Simulation summary

GGA-PBEsol gives ZnUO4 (zinc uranate) (R-3m) a total magnetization per formula unit of 0.00 μB.
GGA-PBE predicts that ScMg2Ir2Ga3 (P-6m2) has a total magnetization per formula unit of 0.00 μB.
r2SCAN meta-GGA gives Cu4HgF12 (Immm) a total magnetization per formula unit of 0.00 μB.
r2SCAN+U predicts that CrF3 (chromium(III) fluoride) (Pnma) has a total magnetization per formula unit of 0.00 μB.
r2SCAN+rVV10 gives AcP (actinium phosphide) (P63/mmc) a total magnetization per formula unit of 0.00 μB.
r2SCAN meta-GGA predicts that Li2EuGeO4 (I-42m) has a total magnetization per formula unit of 7.00 μB.
GGA-PBEsol predicts that Ca8PbCu7F32 (Cmmm) has a total magnetization per formula unit of 0.00 μB.
PBE+U predicts that Na2CrI6O18 (P-1) (remark: another spin order may be lower) has a total magnetization per formula unit of 2.00 μB.
r2SCAN meta-GGA predicts that BaHgSn (P63/mmc) has a total magnetization per formula unit of 0.00 μB.
GGA-PBEsol gives CoPd (P-6m2) a total magnetization per formula unit of 2.23 μB.
r2SCAN+rVV10 predicts that PbHgTe2 (Pnma) has a total magnetization per formula unit of 0.00 μB.
HSE06 hybrid DFT gives RuOF3 (Cc) a total magnetization per formula unit of 0.00 μB.
r2SCAN meta-GGA predicts that Rb2U3O9 (Pmmm) has a total magnetization per formula unit of 0.00 μB.
r2SCAN meta-GGA predicts that BaNiC2O6 (C2/m) has a total magnetization per formula unit of 0.00 μB.
TPSS predicts that BaMnPBi (I4/mmm) has a total magnetization per formula unit of 0.00 μB.
r2SCAN+U gives K2Ba2FeNb3O12 (R3m) a total magnetization per formula unit of 0.00 μB.